{"formula": "V6PtMg", "sg": "Pm-3", "xc": "PBEsol", "remark": "doubtful", "total EPC strength λ": 1.095, "electron MFP at 300 K [nm]": 1.036}
{"formula": "cubic MgTi2Ir", "sg": "Fm-3m", "xc": "r2SCAN", "total EPC strength λ": 0.687, "electron MFP at 300 K [nm]": 1.679}
{"formula": "Ag", "sg": "Fm-3m", "lab value": "electron–phonon coupling constant = 0.11 (tunnelling)", "xc": "PBEsol", "total EPC strength λ": 0.123, "electron MFP at 300 K [nm]": 52.97}
{"formula": "Ti3NbC3N", "sg": "Amm2", "xc": "r2SCAN", "total EPC strength λ": 0.539, "electron MFP at 300 K [nm]": 5.813}